{"compound": "Na3As-type Li3P", "system": "phosphorus vacancy defect", "method": "r2SCAN with HSE06 band edges", "remark": "further charges may be stable", "zero-phonon energy for electron capture at a centre of charge +2 [eV]": 0.83, "reorganization energy for electron capture by the q = +2 defect [eV]": 0.32, "average phonon energy ⟨ħω⟩ for electron trapping at a defect of charge +2 [meV]": 47, "lower-bound Huang-Rhys factor for capture of an electron by the defect with charge +2": 6.9, "classical electron capture barrier for charge state +2 [eV]": 0.20, "luminescence band maximum for radiative capture of an electron by the defect with charge +2 [eV]": 0.50}
{"compound": "HgGa4P4Se", "space_group": "#160", "system": "fluorine at the selenium position", "method": "r2SCAN with HSE06 band edges", "ZPL position for hole capture by a center of charge 0 [eV]": 1.03, "relaxation energy E_rel (hole capture, initial charge 0) [eV]": 0.65, "average phonon energy ⟨ħω⟩ for hole trapping at a defect of charge 0 [meV]": 14, "Huang–Rhys factor S (lower bound, hole capture, q = 0)": 46.1, "classical nonradiative hole-trapping barrier (defect charge 0 before capture) [eV]": 0.05}
{"compound": "α-PbO2-type GeO2", "space_group": "Pbcn", "system": "Tb on Ge's site", "method": "r2SCAN with HSE06 band edges", "remark": "further charges may be stable", "zero-phonon energy for electron capture at a centre of charge 0 [eV]": 2.66, "reorganization energy for electron capture by the q = 0 defect [eV]": 1.22, "average phonon energy ⟨ħω⟩ for electron trapping at a defect of charge 0 [meV]": 63, "lower-bound Huang-Rhys factor for capture of an electron by the defect with charge 0": 19.3, "classical electron capture barrier for charge state 0 [eV]": 0.42, "luminescence band maximum for radiative capture of an electron by the defect with charge 0 [eV]": 1.44}
{"compound": "Rb2Li14Pb3O14", "space_group": "#71", "system": "oxygen vacancy defect, on the 8m position with fractional coordinates 0.29, 0, 0.25", "method": "r2SCAN with HSE06 band edges", "remark": "further charges may be stable", "zero-phonon energy for electron capture at a centre of charge +2 [eV]": 1.74, "reorganization energy for electron capture by the q = +2 defect [eV]": 1.12, "average phonon energy ⟨ħω⟩ for electron trapping at a defect of charge +2 [meV]": 44, "lower-bound Huang-Rhys factor for capture of an electron by the defect with charge +2": 25.6, "classical electron capture barrier for charge state +2 [eV]": 0.09}
{"compound": "hexagonal La2O3", "space_group": "#164", "system": "silicon interstitial", "method": "r2SCAN with HSE06 band edges", "remark": "further charges may be stable", "ZPL position for hole capture by a center of charge +2 [eV]": 2.71, "relaxation energy E_rel (hole capture, initial charge +2) [eV]": 1.20, "average phonon energy ⟨ħω⟩ for hole trapping at a defect of charge +2 [meV]": 64, "Huang–Rhys factor S (lower bound, hole capture, q = +2)": 18.7, "classical nonradiative hole-trapping barrier (defect charge +2 before capture) [eV]": 0.48, "photoluminescence peak energy for radiative recombination of a valence-band hole with the defect in charge state +2 [eV]": 1.51}
{"compound": "Ag2BeSiS4", "space_group": "#82", "system": "antisite silicon on the sulfur sublattice", "method": "r2SCAN with HSE06 band edges", "remark": "further charges may be stable", "ZPL position for hole capture by a center of charge -1 [eV]": 1.79, "relaxation energy E_rel (hole capture, initial charge -1) [eV]": 0.21, "average phonon energy ⟨ħω⟩ for hole trapping at a defect of charge -1 [meV]": 47, "Huang–Rhys factor S (lower bound, hole capture, q = -1)": 4.5, "classical nonradiative hole-trapping barrier (defect charge -1 before capture) [eV]": 2.92, "photoluminescence peak energy for radiative recombination of a valence-band hole with the defect in charge state -1 [eV]": 1.58}
{"compound": "TaON", "space_group": "#12", "system": "interstitial tantalum", "method": "r2SCAN with HSE06 band edges", "remark": "further charges may be stable", "ZPL position for hole capture by a center of charge +3 [eV]": 2.30, "relaxation energy E_rel (hole capture, initial charge +3) [eV]": 0.79, "average phonon energy ⟨ħω⟩ for hole trapping at a defect of charge +3 [meV]": 44, "classical nonradiative hole-trapping barrier (defect charge +3 before capture) [eV]": 0.72, "photoluminescence peak energy for radiative recombination of a valence-band hole with the defect in charge state +3 [eV]": 1.51, "emission linewidth at room temperature for hole capture by the +3 charge state [eV]": 0.53}
{"compound": "Ge3SiO8", "space_group": "P3221", "system": "O vacancy, site 6c at 0.19 0.55 0.92", "method": "r2SCAN with HSE06 band edges", "remark": "further charges may be stable", "ZPL position for hole capture by a center of charge -1 [eV]": 5.42, "relaxation energy E_rel (hole capture, initial charge -1) [eV]": 1.21, "average phonon energy ⟨ħω⟩ for hole trapping at a defect of charge -1 [meV]": 63, "classical nonradiative hole-trapping barrier (defect charge -1 before capture) [eV]": 3.68, "photoluminescence peak energy for radiative recombination of a valence-band hole with the defect in charge state -1 [eV]": 4.22, "emission linewidth at room temperature for hole capture by the -1 charge state [eV]": 0.71}
{"compound": "trigonal YOF", "system": "iron interstitial", "method": "HSE", "remark": "further charges may be stable", "zero-phonon energy for electron capture at a centre of charge +2 [eV]": 3.71, "reorganization energy for electron capture by the q = +2 defect [eV]": 1.14, "average phonon energy ⟨ħω⟩ for electron trapping at a defect of charge +2 [meV]": 56, "lower-bound Huang-Rhys factor for capture of an electron by the defect with charge +2": 20.5, "classical electron capture barrier for charge state +2 [eV]": 1.44, "luminescence band maximum for radiative capture of an electron by the defect with charge +2 [eV]": 2.56}
{"compound": "Zn2As2O7", "space_group": "#15", "system": "lithium at the zinc position, 8f site, fractional coordinates 0.18, 0.31, 0.71", "method": "r2SCAN with HSE06 band edges", "remark": "further charges may be stable", "zero-phonon energy for electron capture at a centre of charge 0 [eV]": 2.94, "reorganization energy for electron capture by the q = 0 defect [eV]": 1.27, "average phonon energy ⟨ħω⟩ for electron trapping at a defect of charge 0 [meV]": 69, "lower-bound Huang-Rhys factor for capture of an electron by the defect with charge 0": 18.5, "classical electron capture barrier for charge state 0 [eV]": 0.55, "luminescence band maximum for radiative capture of an electron by the defect with charge 0 [eV]": 1.67}
{"compound": "KAuS5", "space_group": "Ibam", "system": "Cl on S's site, site 8j at 0.07 0.16 0", "method": "r2SCAN with HSE06 band edges", "ZPL position for hole capture by a center of charge -1 [eV]": 1.69, "relaxation energy E_rel (hole capture, initial charge -1) [eV]": 0.57, "average phonon energy ⟨ħω⟩ for hole trapping at a defect of charge -1 [meV]": 11, "Huang–Rhys factor S (lower bound, hole capture, q = -1)": 53.7, "classical nonradiative hole-trapping barrier (defect charge -1 before capture) [eV]": 0.56, "photoluminescence peak energy for radiative recombination of a valence-band hole with the defect in charge state -1 [eV]": 1.13}
{"compound": "beta-Si3N4", "system": "antisite silicon on the nitrogen sublattice, Wyckoff 2c, x = 1/3, y = 2/3, z = 0.25", "method": "DD-RSH-CAM", "remark": "further charges may be stable", "ZPL position for hole capture by a center of charge -1 [eV]": 4.92, "relaxation energy E_rel (hole capture, initial charge -1) [eV]": 0.77, "average phonon energy ⟨ħω⟩ for hole trapping at a defect of charge -1 [meV]": 90, "Huang–Rhys factor S (lower bound, hole capture, q = -1)": 8.6, "classical nonradiative hole-trapping barrier (defect charge -1 before capture) [eV]": 5.55, "photoluminescence peak energy for radiative recombination of a valence-band hole with the defect in charge state -1 [eV]": 4.15}
{"compound": "SrY2Si3O10", "space_group": "#2", "system": "oxygen vacancy defect, 2i site at (0.03, 0.71, 0.04)", "method": "r2SCAN with HSE06 band edges", "zero-phonon energy for electron capture at a centre of charge +2 [eV]": 3.55, "reorganization energy for electron capture by the q = +2 defect [eV]": 2.85, "average phonon energy ⟨ħω⟩ for electron trapping at a defect of charge +2 [meV]": 19, "lower-bound Huang-Rhys factor for capture of an electron by the defect with charge +2": 147.4, "classical electron capture barrier for charge state +2 [eV]": 0.04}
{"compound": "CaIn2S4", "space_group": "Cccm", "system": "Sn on In's site", "method": "r2SCAN with HSE06 band edges", "ZPL position for hole capture by a center of charge 0 [eV]": 2.20, "relaxation energy E_rel (hole capture, initial charge 0) [eV]": 0.83, "average phonon energy ⟨ħω⟩ for hole trapping at a defect of charge 0 [meV]": 27, "Huang–Rhys factor S (lower bound, hole capture, q = 0)": 30.6, "classical nonradiative hole-trapping barrier (defect charge 0 before capture) [eV]": 0.57, "photoluminescence peak energy for radiative recombination of a valence-band hole with the defect in charge state 0 [eV]": 1.37}
{"compound": "Ba4Nb2TeO12", "space_group": "R3m", "system": "Fe on Nb's site, site 3a at 0 0 0.29", "method": "r2SCAN with HSE06 band edges", "ZPL position for hole capture by a center of charge -4 [eV]": 2.95, "relaxation energy E_rel (hole capture, initial charge -4) [eV]": 0.77, "average phonon energy ⟨ħω⟩ for hole trapping at a defect of charge -4 [meV]": 50, "emission linewidth at room temperature for hole capture by the -4 charge state [eV]": 0.54}
{"compound": "YScSe3", "space_group": "#12", "system": "zirconium at the scandium position, crystallographic site 2a located at 0, 0, 0", "method": "r2SCAN+rVV10 with HSE06 band edges", "ZPL position for hole capture by a center of charge 0 [eV]": 1.26, "relaxation energy E_rel (hole capture, initial charge 0) [eV]": 0.21, "photoluminescence peak energy for radiative recombination of a valence-band hole with the defect in charge state 0 [eV]": 1.05, "emission linewidth at room temperature for hole capture by the 0 charge state [eV]": 0.25}
{"compound": "HfGeO4", "space_group": "I41/a", "system": "N on O's site", "method": "r2SCAN with HSE06 band edges", "remark": "further charges may be stable", "zero-phonon energy for electron capture at a centre of charge 0 [eV]": 3.85, "reorganization energy for electron capture by the q = 0 defect [eV]": 1.25, "average phonon energy ⟨ħω⟩ for electron trapping at a defect of charge 0 [meV]": 53, "lower-bound Huang-Rhys factor for capture of an electron by the defect with charge 0": 23.8, "luminescence band maximum for radiative capture of an electron by the defect with charge 0 [eV]": 2.60}
{"compound": "ScIn(BO3)2", "space_group": "R-3", "system": "In vacancy", "method": "r2SCAN with HSE06 band edges", "remark": "further charges may be stable", "zero-phonon energy for electron capture at a centre of charge -2 [eV]": 3.75, "reorganization energy for electron capture by the q = -2 defect [eV]": 1.38, "average phonon energy ⟨ħω⟩ for electron trapping at a defect of charge -2 [meV]": 89, "lower-bound Huang-Rhys factor for capture of an electron by the defect with charge -2": 15.5, "classical electron capture barrier for charge state -2 [eV]": 1.01, "luminescence band maximum for radiative capture of an electron by the defect with charge -2 [eV]": 2.36}
{"compound": "Bi3B5O12", "space_group": "#62", "system": "cerium at the bismuth position, 8d: 0.01, 0.51, 0.6", "method": "r2SCAN+rVV10 with HSE06 band edges", "zero-phonon energy for electron capture at a centre of charge +1 [eV]": 2.62, "reorganization energy for electron capture by the q = +1 defect [eV]": 1.00, "average phonon energy ⟨ħω⟩ for electron trapping at a defect of charge +1 [meV]": 70, "lower-bound Huang-Rhys factor for capture of an electron by the defect with charge +1": 14.4, "classical electron capture barrier for charge state +1 [eV]": 0.65, "luminescence band maximum for radiative capture of an electron by the defect with charge +1 [eV]": 1.62}
{"compound": "monoclinic Ba2BiSbO6", "system": "nitrogen at the oxygen position, crystallographic position 8j, x/a = 0.03, y/b = 0.27, z/c = 0.3", "method": "r2SCAN with HSE06 band edges", "zero-phonon energy for electron capture at a centre of charge 0 [eV]": 2.12}
{"compound": "Li2TaNbO6", "space_group": "#146", "system": "hydrogen interstitial", "method": "HSE", "ZPL position for hole capture by a center of charge 0 [eV]": 4.31, "relaxation energy E_rel (hole capture, initial charge 0) [eV]": 1.00, "average phonon energy ⟨ħω⟩ for hole trapping at a defect of charge 0 [meV]": 90, "Huang–Rhys factor S (lower bound, hole capture, q = 0)": 11.1, "classical nonradiative hole-trapping barrier (defect charge 0 before capture) [eV]": 2.73, "photoluminescence peak energy for radiative recombination of a valence-band hole with the defect in charge state 0 [eV]": 3.31}
{"compound": "CNAS (Ca3Al3NbSi2O14)", "system": "hydrogen interstitial", "method": "r2SCAN with HSE06 band edges", "ZPL position for hole capture by a center of charge 0 [eV]": 4.22, "relaxation energy E_rel (hole capture, initial charge 0) [eV]": 1.18, "average phonon energy ⟨ħω⟩ for hole trapping at a defect of charge 0 [meV]": 90, "Huang–Rhys factor S (lower bound, hole capture, q = 0)": 13.1, "classical nonradiative hole-trapping barrier (defect charge 0 before capture) [eV]": 1.96, "photoluminescence peak energy for radiative recombination of a valence-band hole with the defect in charge state 0 [eV]": 3.04}
{"compound": "K3Na2SnP3", "space_group": "#64", "system": "antisite sodium on the tin sublattice", "method": "r2SCAN+rVV10 with HSE06 band edges", "remark": "further charges may be stable", "zero-phonon energy for electron capture at a centre of charge 0 [eV]": 1.40, "reorganization energy for electron capture by the q = 0 defect [eV]": 0.17, "luminescence band maximum for radiative capture of an electron by the defect with charge 0 [eV]": 1.23, "full width at half maximum of the emission band at room temperature for electron capture at charge 0 [eV]": 0.22}
{"compound": "ZnInGaO4", "space_group": "R3m", "system": "Na on Zn's site", "method": "DD-RSH-CAM", "remark": "further charges may be stable", "zero-phonon energy for electron capture at a centre of charge 0 [eV]": 2.52, "reorganization energy for electron capture by the q = 0 defect [eV]": 1.33, "average phonon energy ⟨ħω⟩ for electron trapping at a defect of charge 0 [meV]": 47, "lower-bound Huang-Rhys factor for capture of an electron by the defect with charge 0": 28.5, "classical electron capture barrier for charge state 0 [eV]": 0.27, "luminescence band maximum for radiative capture of an electron by the defect with charge 0 [eV]": 1.19}